formula  symmetry  theory  result
InAl2As3  P3m1  revPBE  conventional cell volume 155.4 Å³; number of atoms in the cell 6; volume per atom 25.89 Å³
Cu2AgCo2  R-3m  GGA-PBEsol  conventional cell volume (hexagonal axes, 15 atoms) 182.1 Å³; volume per atom 12.14 Å³
Mo2Hf2C3N  Pmmm  BEEF-vdW  cell volume (8 atoms) 92.41 Å³
InGa2AlAs4  I-4  GGA-PBEsol  unit cell volume 384.2 Å³; number of formula units Z 2; volume per atom 24.01 Å³
indium bismuthide  P4/nmm  GGA-PBEsol  volume of the unit cell 117.1 Å³; number of atoms in the cell 4
Zn2V6N  P4/mmm  r²SCAN  conventional cell volume (9 atoms) 111.9 Å³
MnSrF6  R-3m  N12  volume of the conventional unit cell (hexagonal axes) 295.4 Å³; number of formula units Z 3; volume per atom 12.31 Å³
LaGe5  Immm  GGA-PBEsol  volume of the conventional unit cell (Z = 2) 245.7 Å³; volume per atom 20.48 Å³
Hf2SrBaO6  P4/mmm  PET-MAD-S 1.6+D3(BJ) (machine-learned potential)  volume of the conventional unit cell (10 atoms) 141.3 Å³
AlPdCaSi2  I-4m2  MS0  unit-cell volume (10 atoms) 175.9 Å³
NbHfLaO6  P312  HSE  unit cell volume 127.6 Å³; number of formula units Z 1
Sn8AuNi  C222  LDA  cell volume 457.3 Å³; number of formula units Z 2
Ni2K2Te2F  I4/mmm  r2SCAN+rVV10  volume of the conventional unit cell (14 atoms) 326.2 Å³
InScO3  R3c  r²SCAN  unit cell volume (hexagonal axes) 369.6 Å³; number of formula units Z 6
Al3Mn4Sc2C3  C2/c  r2SCAN+rVV10  unit cell volume (Z = 4) 594.7 Å³
CrCuBa4O6  Cmcm  PBE+U  volume of the conventional unit cell 886.6 Å³; number of formula units Z 4